LaAs₂ (lanthanum diarsenide) (space group #14) / HSE06 / unit cell volume: 301.3 Å³ / number of atoms in the cell: 12
CdTiO₃ (cadmium titanium oxide) (space group #26) / MACE-MPA-0 (machine-learned potential) / volume of the unit cell (20 atoms): 228.6 Å³
VRe5B2 (space group Amm2) / r2SCAN / unit cell volume: 194.1 Å³ / number of formula units Z: 2
In₄I₃Cl₂ (space group #12) / r2SCAN+rVV10 / unit cell volume (18 atoms): 606.8 Å³
PtNa₂H₆ (space group #225) / PBE / cell volume: 399.2 Å³ / number of atoms in the cell: 36
NbBeCsO₄ (space group #216) / r2SCAN+rVV10 / volume of the unit cell (Z = 4): 511.8 Å³
ZnInBi (space group F-43m) / r2SCAN+rVV10 / unit cell volume (Z = 4): 314.0 Å³
Cr₂EuNaO₈ (space group #119) / r2SCAN / conventional cell volume: 327.1 Å³ / number of formula units Z: 2
KO3Cl phase II (space group R3m) / PBEsol / unit cell volume (hexagonal axes): 243.5 Å³ / number of atoms in the cell: 15
Sc₈P₃NS₄ (space group #166) / r2SCAN / unit-cell volume (hexagonal axes): 833.3 Å³ / number of atoms in the cell: 48 / volume per atom: 17.36 Å³
AlBiO₃ (space group #99) / r2SCAN+SOC / unit-cell volume (Z = 1): 58.71 Å³
CaMnO3 (space group Pnma) / r2SCAN / cell volume (Z = 4): 204.8 Å³ / volume per atom: 10.24 Å³